MnRuCu3As (Pmc21); r2SCAN meta-GGA; cell volume V (Z = 12): 949.0 Å³
alpha-krypton difluoride (I4/mmm); r2SCAN+rVV10; cell volume: 103.9 Å³; number of atoms in the cell: 6
C14 Laves phase Cr2Ti; GGA-PBEsol; volume of the unit cell: 155.9 Å³; number of formula units Z: 4
AlGa3N2P2 (R3m); r2SCAN meta-GGA; unit cell volume (hexagonal axes): 373.6 Å³; number of formula units Z: 3
H2Mg2SiO5 (Imm2); r2SCAN meta-GGA; unit cell volume (40 atoms): 460.2 Å³
FeCr3Ta2 (R-3m); GGA-PBEsol; unit cell volume (hexagonal axes, 18 atoms): 237.8 Å³
Bi2Sr9Te6 (P-4m2); r2SCAN+rVV10; unit cell volume: 653.0 Å³; number of atoms in the cell: 17; volume per atom: 38.41 Å³
PbSn2Au3 (R32); HSE12; volume of the conventional unit cell (hexagonal axes, Z = 6): 854.3 Å³
C3H3N7S3 (P-1); r2SCAN+D3(BJ); cell volume (Z = 2): 432.8 Å³
zinc(II) selenide (ZnSe); WC; conventional cell volume (Z = 4): 184.2 Å³
tetragonal calcium acetylide; r2SCAN meta-GGA; conventional cell volume: 96.07 Å³; number of formula units Z: 2; volume per atom: 16.01 Å³
Ag2NaLiSe2 (P-3m1); r2SCAN meta-GGA; cell volume: 123.2 Å³; number of atoms in the cell: 6
Al5CuPtAg (P4mm); SevenNet-l3i5 (machine-learned potential); volume of the unit cell: 122.8 Å³; number of atoms in the cell: 8; volume per atom: 15.35 Å³
Nb3LiO5F6 (C2/c); r2SCANh; unit-cell volume (Z = 4): 820.2 Å³; volume per atom: 13.67 Å³
kesterite Cu2CdGeS4 (I-4); r2SCAN meta-GGA; cell volume V: 317.6 Å³; number of formula units Z: 2
CaIrSb (Pnma); r2SCAN meta-GGA; cell volume: 259.2 Å³; number of atoms in the cell: 12
BiMg3Sb (P3m1); HSE06+D3; volume of the unit cell: 126.2 Å³; number of formula units Z: 1
Zn2SI2 (P3m1); r2SCAN+rVV10; volume of the conventional unit cell: 139.0 Å³; number of atoms in the cell: 5; volume per atom: 27.80 Å³
AgZnAsO4 (Cmcm); r2SCAN meta-GGA; volume of the unit cell: 340.1 Å³; number of formula units Z: 4
Al4RhSc5 (P4/mmm); r2SCAN meta-GGA; cell volume: 186.6 Å³; number of formula units Z: 1; volume per atom: 18.66 Å³
TaNb3(PO4)6 (R3); r2SCAN meta-GGA; cell volume V (hexagonal axes, 102 atoms): 1469 Å³; volume per atom: 14.40 Å³
Mg3BN3 (P4/mmm); r2SCANh; cell volume V: 73.94 Å³; number of formula units Z: 1; volume per atom: 10.56 Å³
Y2HfZrZn12 (P-6m2); r2SCAN-L; cell volume V: 271.7 Å³; number of formula units Z: 1
CsBrF2 (Pnnm); r2SCAN+D3(BJ)-ATM; volume of the unit cell (Z = 2): 217.2 Å³
BiZrBaNaO6 (P42/mmc); r2SCAN meta-GGA; unit cell volume: 289.9 Å³; number of atoms in the cell: 20; volume per atom: 14.50 Å³
Mo2PtSnS8 (P-6m2); GFN1-xTB (tight binding) (remark: doubtful: it relaxed to a cell whose proportions differ from the given one's by over 8%); cell volume: 205.8 Å³; number of atoms in the cell: 12; volume per atom: 17.15 Å³
In3Sc4N7 (I4/mmm); GGA-PBEsol; cell volume V: 330.7 Å³; number of formula units Z: 2; volume per atom: 11.81 Å³
PtRb2H4 (I4/mmm); GGA-PBEsol; unit cell volume: 282.5 Å³; number of formula units Z: 2
wurtzite zinc(II) sulfide; SOGGA11; unit cell volume: 83.24 Å³; number of formula units Z: 2; volume per atom: 20.81 Å³
TiZrMgO5 (Cmc21); rigid-ion Morse (force field); volume of the unit cell: 407.1 Å³; number of atoms in the cell: 32; volume per atom: 12.72 Å³
In3Gd (Pm-3m); PET-OMat (a learned potential that was trained on PBE), at its own relaxed structure and not DFT's; unit cell volume: 102.5 Å³; number of atoms in the cell: 4
Cu2PO4 (C2/c); r2SCAN meta-GGA; volume of the unit cell (28 atoms): 327.9 Å³